First-principles data

Q: What does r²SCAN give for TlGaAl2S5 (Pna2_1) (temperature: 300)?
A: The c-axis lattice thermal conductivity at 300 K from the Boltzmann transport equation with r2SCAN is 0.60 W/(m·K).

Q: What does r²SCAN give for CeNiPb (F-43m) (temperature: 300)?
A: The c-axis lattice thermal conductivity at 300 K from the Boltzmann transport equation with r2SCAN is 7.31 W/(m·K).

Q: What does r²SCAN give for Y2MoO6 (P2/c) (temperature: 300)?
A: The c-axis lattice thermal conductivity at 300 K from the Boltzmann transport equation with r2SCAN is 3.64 W/(m·K).